According to HSE06 + SOC, conduction electrons in monoclinic BiTeS (C2/m) has a thermoelectric power at 900 K and a carrier density of 1e+18 cm⁻³ of -142 μV K⁻¹, a thermoelectric power at 900 K and a carrier density of 1e+19 cm⁻³ of -147 μV K⁻¹, a thermoelectric power at 900 K and a carrier density of 1e+20 cm⁻³ of -164 μV K⁻¹ and a thermoelectric power at 900 K and a carrier density of 1e+21 cm⁻³ of -42 μV K⁻¹.
At the r2SCAN+rVV10 level, wurtsalt ZrZnN2 (P3m1) shows a crystal density of 6.29 g/cm³, an energy relative to the most stable decomposition products of -53 meV per atom and a crystal binding energy relative to isolated atoms of 5.49 eV per atom.
According to PBE0, cubic W (Im-3m) has an incompressibility of 337 GPa. Measurements on it find a bulk modulus of 300 GPa (single crystal, from single-crystal elastic constants).
According to r²SCAN, monoclinic NiCr2S4 (nickel chromium sulfide) (C2/m) has a nearest-neighbour Cr–S distance of 2.35 Å and a nearest-neighbour Ni–S distance of 2.37 Å.
At the r2SCAN+rVV10 level, amorphous Zr81Ti19 oxide (remark: a learned potential made the glass) shows a volumetric mass density of 5.23 g/cm³.
At the r²SCAN level, the (0 0 1) surface plane of monoclinic Ca2V2O7 (calcium vanadium oxide) (C2/m) (top layer half a layer of Ca, then 2 O) shows an energy of occupied surface states above the valence band maximum of 0.55 eV and an average surface stress (fxx + fyy)/2 (positive in tension) of -0.3 N/m.
According to r²SCAN, Ba2Ni2Al (C2/c) has an absorption cross section per unit volume of a small sphere in water from 400 to 700 nm of 23 μm²/μm³ and an absorption cross section per unit volume of a small sphere in water from 700 to 1350 nm of 6.3 μm²/μm³.
At the PET-OMat-S (machine-learned potential) level, In2Al3As2Sb3 (R3m) shows a lowest zone-center optical phonon frequency (negative if imaginary) of 29.17 cm⁻¹.